compound, space group, theory, result
Sn4Zr3HfO12, "P1, No. 1", DFT-r2SCAN, volume of the unit cell 277.8 Å³; number of atoms in the cell 20
Sc6BCSn2, "Fm-3m, No. 225", PET-OMAD-S (machine-learned potential), volume of the conventional unit cell 749.0 Å³; number of atoms in the cell 40
YB3O6, "Ibam, No. 72", DFT-r2SCAN, cell volume V 391.6 Å³; number of atoms in the cell 40
SnHgCuAuS4, "I-4, No. 82", DFT-PBEsol, unit cell volume 354.8 Å³; number of formula units Z 2; volume per atom 22.18 Å³
MoTbO4Br, "P-1, No. 2", DFT-r2SCAN, unit-cell volume 495.9 Å³; number of atoms in the cell 28; volume per atom 17.71 Å³
InTi3O6, "R3, No. 146", SevenNet-l3i5 (machine-learned potential), conventional cell volume (hexagonal axes) 347.8 Å³; number of formula units Z 3; volume per atom 11.59 Å³
UB, Amm2, DFT-r2SCAN, unit-cell volume 212.8 Å³; number of atoms in the cell 16
ReWS4, "P-3m1, No. 164", rev-vdW-DF2, unit-cell volume 214.4 Å³; number of formula units Z 2; volume per atom 17.86 Å³
Be8CuAg15Ge8O32, "C2, No. 5", DFT-HSE06, unit cell volume (128 atoms) 1509 Å³
Sn5GaMn6Zr, "P-6m2, No. 187", DFT-r2SCAN, unit cell volume (13 atoms) 235.9 Å³
Ca4GdO10B3, "Cm, No. 8", BLYP, unit cell volume (36 atoms) 473.8 Å³
MoN, "Pnma, No. 62", DFT-PBEsol, volume of the conventional unit cell 78.74 Å³; number of formula units Z 4; volume per atom 9.843 Å³
MoUMg2O6, "R3, No. 146", r2SCAN+U, "unit cell volume (hexagonal axes, 30 atoms) 360.3 Å³"
SnHfS4, "C2/m, No. 12", PBE+D3(BJ), unit cell volume 267.8 Å³; number of formula units Z 2
Nd2Zr2O7, Fd-3m, DFT-r2SCAN, volume of the conventional unit cell (Z = 8) 1228 Å³
Pd3CoGe2, "Amm2, No. 38", DFT-PBE, unit-cell volume 182.7 Å³; number of formula units Z 2; volume per atom 15.23 Å³
Gd2CN2O2, "P-3m1, No. 164", DFT-PBEsol, unit cell volume (Z = 1) 99.57 Å³
Ni2RuRh, Cm, DFT-r2SCAN, volume of the unit cell (Z = 2) 96.88 Å³; volume per atom 12.11 Å³
U2PaTl3Se6, "C2/m, No. 12", r2SCAN+rVV10, volume of the conventional unit cell 699.4 Å³; number of formula units Z 2
SnO2, "P-3m1, No. 164", PET-OMat-S+D3(BJ) (machine-learned potential), unit cell volume (Z = 1) 41.25 Å³
CsFeF4, I41/a, DFT-r2SCAN, unit cell volume 491.5 Å³; number of atoms in the cell 24
OsRuRe8, "C2, No. 5", DFT-r2SCAN, unit-cell volume 290.0 Å³; number of atoms in the cell 20
AlIn3N4, "R3m, No. 160", CHGNet 0.3.0 (machine-learned potential), "unit cell volume (hexagonal axes, 24 atoms) 351.8 Å³; volume per atom 14.66 Å³"
colquiriite-type VCaLiF6, -, DFT-r2SCAN, unit cell volume 222.7 Å³; number of formula units Z 2
NiFe, P2/m, EAM (force field), cell volume (8 atoms) 90.32 Å³
AlIn, P4/mmm, DFT-PBEsol, cell volume V 42.34 Å³; number of formula units Z 1
SnEuCs2Cl6, "Fm-3m, No. 225", r2SCAN+rVV10, conventional cell volume 1381 Å³; number of formula units Z 4
Al3Sc3N2O6, "C2/m, No. 12", DFT-PBEsol, cell volume V (28 atoms) 300.0 Å³
NiCoLaAs2, "P4/nmm, No. 129", DFT-r2SCAN, volume of the unit cell (Z = 2) 167.5 Å³; volume per atom 16.75 Å³
CdAl2As2Te, Cmc21, DFT-r2SCAN, unit cell volume 634.1 Å³; number of atoms in the cell 24
RhCuRb2Cl6, "P-3m1, No. 164", HSEsol, volume of the unit cell (10 atoms) 248.8 Å³
InAlSi2O7, "C2, No. 5", DFT-r2SCAN, cell volume (Z = 2) 234.8 Å³